First-principles data

r²SCAN gives PdAuSn8 (C222) a conventional cell volume of 495.6 Å³ and a number of atoms in the cell of 20.
r2SCANh predicts that melilite-type Er2Be2GeO7 has a conventional cell volume of 253.7 Å³ and a number of formula units Z of 2.
GGA-PBEsol gives lanarkite-type Pb2MoO5 a conventional cell volume (Z = 4) of 550.9 Å³.
r2SCAN+rVV10 gives Ta2NiTe5 (Cmcm) a conventional cell volume of 860.2 Å³, a number of atoms in the cell of 32 and a volume per atom of 26.88 Å³.
GGA-PBEsol gives Au2SbTe (Amm2) a conventional cell volume of 187.7 Å³ and a number of atoms in the cell of 8.
HSE predicts that anatase-type ZrO2 has a conventional cell volume (12 atoms) of 171.1 Å³.
r2SCAN+rVV10 predicts that Bi2AlSbTe6 (Pm) has a conventional cell volume (10 atoms) of 325.7 Å³.
r²SCAN gives ZrBeB (P-6m2) a conventional cell volume of 35.22 Å³ and a number of atoms in the cell of 3.